Computed values

crystal & space group & case & method & remark & calculated E$_g$ [eV] & measured \\
\hline
Y$_6$In$_2$N & Fm$\bar{3}$m, #225 & - & r2SCAN & - & 0.00 & - \\
GaAl$_3$P$_2$Sb$_2$ & Cm, #8 & +1% (001) biaxial strain & DD-r²SCANH & - & 1.08 & - \\
Co$_3$Pb$_2$Al & I4/mmm, #139 & - & PBEsol & - & 0.00 & - \\
NaFePb2O6 & R3 & - & PBEsol+DMFT & - & 0.82 & - \\
WMoN & C2/m, #12 & - & HSE06 & - & 0.00 & - \\
Au$_2$Cl$_{13}$ & P$\bar{1}$, #2 & - & r²SCAN+rVV10 & - & 0.00 & - \\
Rb$_2$PbI$_2$Br$_2$ & I4/mmm, #139 & - & HSE06 & - & 2.63 & - \\
LaMgCrSnO$_6$ & Pc, #7 & - & HSE06 & - & 4.09 & - \\
Sr$_2$Pd$_4$SnBi$_3$ & P$\bar{4}$m2, #115 & - & r²SCAN+rVV10 & - & 0.00 & - \\
Cs$_3$Sb$_2$I$_9$ & P$\bar{3}$m1, #164 & based on the r²SCAN-rVV10 crystal structure & HSE06 & - & 1.84 & band gap = 2.05 eV (layered perovskite) \\
TlPmMgBr$_6$ & P$\bar{3}$1c, #163 & - & HSE06 & 4f levels left out & 4.29 & - \\
NiAgSn2 & P-3m1 & - & r2SCAN & - & 0.00 & - \\